[r²SCAN+rVV10] monoclinic calcium yttrium selenide Ca5YSe6 (C2/m): electrons per atom (filled shells, Y 4d) = 2.0, electrons per atom (filled shells, Se 4p) = 5.3, band centre from the Fermi level (filled shells, Se 4p) = -4.52 eV
[r2SCAN] orthorhombic ZrRuRhZn intermetallic (Pmmm): electrons per atom (filled shells, Zn 3d) = 9.9, band centre from the Fermi level (filled shells, Zn 3d) = -6.82 eV
[r2SCAN] rhombohedral Ca2Y2Rh3 intermetallic (R-3m): electrons per atom (filled shells, Y 4d) = 2.0, band centre from the Fermi level (filled shells, Y 4d) = -2.18 eV, electrons per atom (filled shells, Rh 4d) = 8.7, band centre from the Fermi level (filled shells, Rh 4d) = -1.93 eV
[r2SCAN] LaCu2Zn9 (I41/amd): electrons per atom (filled shells, La 5d) = 3.2, band centre from the Fermi level (filled shells, La 5d) = -2.20 eV, electrons per atom (filled shells, La 4f) = 0.2, band centre from the Fermi level (filled shells, La 4f) = -1.55 eV, electrons per atom (filled shells, Cu 3d) = 9.8, band centre from the Fermi level (filled shells, Cu 3d) = -3.30 eV
[r2SCAN] A15 V3Ir (Pm-3n): electrons per atom (filled shells, V 3d) = 3.9, band centre from the Fermi level (filled shells, V 3d) = -2.00 eV, electrons per atom (filled shells, Ir 5d) = 7.8, band centre from the Fermi level (filled shells, Ir 5d) = -4.07 eV
[r2SCAN] monoclinic Bi(SO3)F (P21/m): electrons per atom (filled shells, Bi 6s) = 1.9, band centre from the valence band top (filled shells, Bi 6s) = -8.43 eV, electrons per atom (filled shells, Bi 6p) = 1.1, band centre from the valence band top (filled shells, Bi 6p) = -4.97 eV, electrons per atom (filled shells, S 3p) = 2.1, band centre from the valence band top (filled shells, S 3p) = -5.23 eV
[r2SCAN] Cs2AmNb2O7 (Cmcm): electrons per atom (filled shells, Nb 4d) = 2.6, band centre from the Fermi level (filled shells, Nb 4d) = -6.22 eV, electrons per atom (filled shells, O 2p) = 4.9, band centre from the Fermi level (filled shells, O 2p) = -5.01 eV
[r2SCAN] BaRu2Ge2 (I4/mmm): electrons per atom (filled shells, Ba 5p) = 6.0, band centre from the Fermi level (filled shells, Ba 5p) = -13.29 eV, electrons per atom (filled shells, Ru 4d) = 7.6, band centre from the Fermi level (filled shells, Ru 4d) = -2.05 eV, electrons per atom (filled shells, Ge 4s) = 1.5, band centre from the Fermi level (filled shells, Ge 4s) = -8.80 eV
[r2SCAN] monoclinic zirconium titanium gallium nitride Zr2Ti4Ga3N3 (C2/c): electrons per atom (filled shells, Ga 4p) = 2.4, band centre from the Fermi level (filled shells, Ga 4p) = -3.31 eV, electrons per atom (filled shells, N 2p) = 4.1, band centre from the Fermi level (filled shells, N 2p) = -5.53 eV
[r2SCAN] orthorhombic PbPdP2O7 (Pnma): electrons per atom (filled shells, Pb 6s) = 1.9, band centre from the valence band top (filled shells, Pb 6s) = -6.61 eV, electrons per atom (filled shells, Pb 6p) = 0.7, band centre from the valence band top (filled shells, Pb 6p) = -5.78 eV, electrons per atom (filled shells, Pd 4d) = 8.6, band centre from the valence band top (filled shells, Pd 4d) = -2.71 eV
[r2SCAN] monoclinic copper hafnium fluoride CuHf2F11 (C2/c): electrons per atom (filled shells, Cu 3d) = 8.6, band centre from the valence band top (filled shells, Cu 3d) = -3.74 eV, electrons per atom (filled shells, Hf 5d) = 1.4, band centre from the valence band top (filled shells, Hf 5d) = -3.29 eV, electrons per atom (filled shells, F 2p) = 5.6, band centre from the valence band top (filled shells, F 2p) = -2.16 eV
[r2SCAN] orthorhombic scandium palladium germanide Sc2Pd5Ge (Pbam): electrons per atom (filled shells, Sc 3d) = 1.7, band centre from the Fermi level (filled shells, Sc 3d) = -3.46 eV, electrons per atom (filled shells, Pd 4d) = 9.3, band centre from the Fermi level (filled shells, Pd 4d) = -3.80 eV, electrons per atom (filled shells, Ge 4s) = 1.5, band centre from the Fermi level (filled shells, Ge 4s) = -9.36 eV
[r2SCAN] orthorhombic ZrTa2Sn intermetallic (Cmcm): electrons per atom (filled shells, Zr 4d) = 3.1, band centre from the Fermi level (filled shells, Zr 4d) = -1.75 eV, electrons per atom (filled shells, Ta 5d) = 4.0, band centre from the Fermi level (filled shells, Ta 5d) = -1.96 eV, electrons per atom (filled shells, Sn 5s) = 1.3, band centre from the Fermi level (filled shells, Sn 5s) = -8.19 eV
[r2SCAN] tetragonal calcium rhodium iridium arsenide Ca2RhIr3As4 (P-4m2): electrons per atom (filled shells, As 4p) = 3.7, band centre from the Fermi level (filled shells, As 4p) = -4.82 eV
[r2SCAN] Sr2PtAuIn4 (Amm2): electrons per atom (filled shells, Pt 5d) = 9.1, band centre from the Fermi level (filled shells, Pt 5d) = -3.19 eV, electrons per atom (filled shells, Au 5d) = 9.6, band centre from the Fermi level (filled shells, Au 5d) = -5.07 eV, electrons per atom (filled shells, In 5s) = 1.3, band centre from the Fermi level (filled shells, In 5s) = -5.54 eV
[r2SCAN] hexagonal zirconium nickel aluminum germanide Zr3NiAl3Ge2 (P-62m): electrons per atom (filled shells, Zr 4d) = 3.2, band centre from the Fermi level (filled shells, Zr 4d) = -2.39 eV, electrons per atom (filled shells, Ni 3d) = 8.9, band centre from the Fermi level (filled shells, Ni 3d) = -2.49 eV, electrons per atom (filled shells, Al 3p) = 2.2, band centre from the Fermi level (filled shells, Al 3p) = -3.84 eV
[r2SCAN] orthorhombic lanthanum tin silicide La2SnSi (Amm2): electrons per atom (filled shells, Sn 5p) = 2.7, band centre from the Fermi level (filled shells, Sn 5p) = -2.19 eV, electrons per atom (filled shells, Si 3p) = 2.8, band centre from the Fermi level (filled shells, Si 3p) = -2.32 eV
[r2SCAN] tetragonal Ag2ZnGa intermetallic (P4/mmm): electrons per atom (filled shells, Ag 4d) = 9.8, band centre from the Fermi level (filled shells, Ag 4d) = -5.59 eV, electrons per atom (filled shells, Zn 3d) = 10, band centre from the Fermi level (filled shells, Zn 3d) = -8.04 eV, electrons per atom (filled shells, Ga 4s) = 1.4, band centre from the Fermi level (filled shells, Ga 4s) = -6.30 eV
[r2SCAN] tetragonal calcium copper arsenide CaCu6As2 (P4/mmm): electrons per atom (filled shells, Cu 3d) = 9.8, band centre from the Fermi level (filled shells, Cu 3d) = -3.08 eV, electrons per atom (filled shells, As 4s) = 1.8, band centre from the Fermi level (filled shells, As 4s) = -11.40 eV, electrons per atom (filled shells, As 4p) = 4.3, band centre from the Fermi level (filled shells, As 4p) = -3.67 eV
[r²SCAN+U] rhombohedral barium cobalt rhenium oxide Ba4CoRe2O12 (R-3m): electrons per atom (filled shells, O 2p) = 5.0, band centre from the valence band top (filled shells, O 2p) = -2.74 eV
[r2SCAN] hexagonal NaLa2(CO3)3F (P-6m2): electrons per atom (filled shells, O 2p) = 4.7, band centre from the valence band top (filled shells, O 2p) = -3.61 eV, electrons per atom (filled shells, F 2p) = 5.5, band centre from the valence band top (filled shells, F 2p) = -3.74 eV
[r2SCAN] rhombohedral yttrium iridium silicide Y2Ir3Si (R-3m): electrons per atom (filled shells, Y 4d) = 2.1, band centre from the Fermi level (filled shells, Y 4d) = -2.94 eV, electrons per atom (filled shells, Ir 5d) = 8.0, band centre from the Fermi level (filled shells, Ir 5d) = -2.95 eV, electrons per atom (filled shells, Si 3p) = 2.8, band centre from the Fermi level (filled shells, Si 3p) = -4.42 eV
[r2SCAN] cubic yttrium hafnium sulfide Y6HfS8 (Fm-3m): electrons per atom (filled shells, Y 4d) = 2.1, electrons per atom (filled shells, Hf 5d) = 2.9, electrons per atom (filled shells, S 3p) = 4.6, band centre from the Fermi level (filled shells, S 3p) = -5.30 eV
[r2SCAN] K6O(PO4)Cl (F-43m): electrons per atom (filled shells, K 3p) = 6.0, band centre from the valence band top (filled shells, K 3p) = -13.29 eV, electrons per atom (filled shells, P 3p) = 1.1, band centre from the valence band top (filled shells, P 3p) = -5.37 eV, electrons per atom (filled shells, O 2p) = 5.2, band centre from the valence band top (filled shells, O 2p) = -2.39 eV
[r2SCAN] monoclinic Zr4Rh3Pd intermetallic (Pm): electrons per atom (filled shells, Zr 4d) = 2.9, band centre from the Fermi level (filled shells, Zr 4d) = -2.58 eV, electrons per atom (filled shells, Rh 4d) = 8.3, band centre from the Fermi level (filled shells, Rh 4d) = -3.04 eV, electrons per atom (filled shells, Pd 4d) = 9.2, band centre from the Fermi level (filled shells, Pd 4d) = -4.10 eV
[r2SCAN] tetragonal cobalt ruthenium indium nitride Co2RuInN (P4/mmm): electrons per atom (filled shells, Co 3d) = 7.8, band centre from the Fermi level (filled shells, Co 3d) = -2.30 eV, electrons per atom (filled shells, Ru 4d) = 7.2, band centre from the Fermi level (filled shells, Ru 4d) = -2.81 eV, electrons per atom (filled shells, In 5s) = 1.1, band centre from the Fermi level (filled shells, In 5s) = -7.35 eV
[r²SCAN+rVV10] monoclinic cesium cerium neptunium sulfide Cs2Ce2NpS6 (C2/m): electrons per atom (filled shells, Np 5f) = 3.9, band centre from the valence band top (filled shells, Np 5f) = -1.82 eV, electrons per atom (filled shells, S 3p) = 4.7, band centre from the valence band top (filled shells, S 3p) = -3.03 eV
[r2SCAN] YbAu2In4 (P21/m): electrons per atom (filled shells, Yb 5d) = 1.9, band centre from the Fermi level (filled shells, Yb 5d) = -3.67 eV, electrons per atom (filled shells, Yb 4f) = 13.8, band centre from the Fermi level (filled shells, Yb 4f) = -0.34 eV, electrons per atom (filled shells, Au 5d) = 9.5, band centre from the Fermi level (filled shells, Au 5d) = -5.27 eV
[r2SCAN] RhPdGa (I4mm): electrons per atom (filled shells, Ga 4p) = 2.0, band centre from the Fermi level (filled shells, Ga 4p) = -4.30 eV
[r2SCAN] tetragonal calcium chromium copper arsenide CaCrCuAs2 (I-4m2): electrons per atom (filled shells, Cr 3d) = 5.1, band centre from the Fermi level (filled shells, Cr 3d) = -2.10 eV, electrons per atom (filled shells, Cu 3d) = 9.7, band centre from the Fermi level (filled shells, Cu 3d) = -3.20 eV, electrons per atom (filled shells, As 4s) = 1.7, band centre from the Fermi level (filled shells, As 4s) = -11.38 eV
[r2SCAN] cubic LaYPtAg intermetallic (F-43m): electrons per atom (filled shells, La 5d) = 2.4, band centre from the Fermi level (filled shells, La 5d) = -2.39 eV, electrons per atom (filled shells, La 4f) = 0.2, band centre from the Fermi level (filled shells, La 4f) = -2.26 eV, electrons per atom (filled shells, Y 4d) = 1.9, band centre from the Fermi level (filled shells, Y 4d) = -2.37 eV
[r2SCAN] orthorhombic TaNb2W2 intermetallic (Cmcm): electrons per atom (filled shells, Ta 5d) = 4.0, band centre from the Fermi level (filled shells, Ta 5d) = -2.00 eV, electrons per atom (filled shells, Nb 4d) = 4.3, band centre from the Fermi level (filled shells, Nb 4d) = -1.96 eV, electrons per atom (filled shells, W 5d) = 5.0, band centre from the Fermi level (filled shells, W 5d) = -1.97 eV